Simulation summary

| crystal | symmetry | system | functional | remark | result | experimental value |
|---|---|---|---|---|---|---|
| La2B3Br | P-6m2 | - | r²SCAN | - | Br 4p orbital occupancy per atom 5.3; bromine 4p band centre (filled states only, Fermi level at zero) -6.30 eV | - |
| tetragonal Pb₄HgSe₅ | I4/mmm | - | r²SCAN+rVV10 | - | interband imaginary permittivity ε″ at 0.5 eV 0.30; interband imaginary permittivity ε″ at 0.75 eV 0.12; interband imaginary permittivity ε″ at 1 eV 1.0; interband imaginary permittivity ε″ at 1.25 eV 3.4; interband imaginary permittivity ε″ at 1.5 eV 7.3; interband imaginary permittivity ε″ at 2 eV 20 | - |
| tetragonal Hg₃ZnTe₄ | I-42m | - | r²SCAN | - | mean atomic volume 34 Å³/atom | - |
| Ge₃₇Te₃₆Se₂₇ glass | - | - | r²SCAN with HSE06's shift | a learned potential made the glass | refractive index at 1550 nm 3.713 | - |
| monoclinic K₃TmBi₂S₆ | C2/m | - | r²SCAN+rVV10 | - | mean atoms-in-molecules (AIM) basin volume for K 20.7 Å3; mean atoms-in-molecules (AIM) basin volume for Tm 14.7 Å3; mean atoms-in-molecules (AIM) basin volume for Bi 21.9 Å3; mean atoms-in-molecules (AIM) basin volume for S 32.0 Å3 | - |
| cubic YScPtAu | F-43m | - | r²SCAN | - | small-sphere absorption in water over the 400–700 nm range 30 μm²/μm³; small-sphere absorption in water over the 700–1350 nm range 7.2 μm²/μm³ | - |
| rhombohedral Ba₅La₃S₈ | R-3m | Br_S (next to 4 Ba and 2 La), 1 out of 16 | SG4 | doubtful: it includes the strain energy of another functional's geometry | substitution energy 1.0 eV | - |
| orthorhombic Hf₂GaGe₃ | Amm2 | - | r²SCAN | - | hafnium 5d density of states at the Fermi energy per eV per hafnium atom 0.41; gallium 4s density of states at the Fermi energy per eV per gallium atom 0.022; gallium 4p density of states at the Fermi energy per eV per gallium atom 0.14; germanium 4s density of states at the Fermi energy per eV per germanium atom 0.013; germanium 4p density of states at the Fermi energy per eV per germanium atom 0.10 | - |
| FeRu3Pt8 | C2/m | - | SevenNet-l3i5 (machine-learned potential) | not the ground state | θD from the mean sound velocity 249.5 K | - |
| CdZnTe2 | R3m | (11-20) surface, ending in CdZnTe2 over CdZnTe2 | r²SCAN+rVV10 | - | average surface stress (fxx + fyy)/2 (positive in tension) 0.4 N/m | - |
| W₇₆P₂₄ glass | - | - | r²SCAN | a learned potential made the glass; this method failed its lab check | overall thermal conductivity λ at room temperature 4.71 W m-1 K-1; thermal conductivity due to electrons at room temperature 4.19 W m-1 K-1; lattice thermal conductivity κL at room temperature 0.52 W m-1 K-1 | - |
| tetragonal VCuAs | P4/nmm | - | PBEsol+SOC | - | average DOS within approximately ±0.4 eV of the Fermi level 0.590 states/eV per atom | - |
| TaF3 | Immm | start: r²SCAN | G0W0 from r²SCAN | - | G0W0 electron lifetime at 2 eV 1.5 fs; λ_IMFP of electrons at an energy of 2 eV (G0W0) 1.1 nm; G0W0 hole lifetime at 2 eV 1.3 fs; inelastic mean free path (IMFP) of 2 eV holes from G₀W₀ 0.9 nm; λ_IMFP of electrons at an energy of 5 eV (G0W0) 0.4 nm | - |
| aravaipaite (Pb₃AlF₉·H₂O) | P-1 | - | r²SCAN | - | √⟨u²⟩ per Cartesian component for Pb at 298 K 0.116 Å; √⟨u²⟩ per Cartesian component for Al at 298 K 0.096 Å; √⟨u²⟩ per Cartesian component for O at 298 K 0.130 Å; √⟨u²⟩ per Cartesian component for H at 298 K 0.179 Å; √⟨u²⟩ per Cartesian component for F at 298 K 0.146 Å | - |
| interface between Pd and InP(100) | - | - | r²SCAN with HSE06 band edges | this method failed a lab check: a barrier's change between two contacts on one III–V crystal; this method failed a lab check: a barrier's change between two nitrides or other such compounds on Si or Ge | Ec − EF at the interface 0.338 eV; EF − Ev at the interface 0.998 eV | Pd on InP: Schottky barrier for electrons = 0.41 eV (single crystal, (110) face, n-type, clean UHV-cleaved surface, I-V), Schottky barrier for holes = 0.9 eV ((100) face, 300 K, p-type, chemically etched surface, C-V) |
| MgTi₂O₅(001) [Cmcm]/Si(111) [Fd-3m] interface, fit 2 | - | - | r²SCAN+rVV10 | - | minimum atom–atom distance between film and substrate 1.69 Å | - |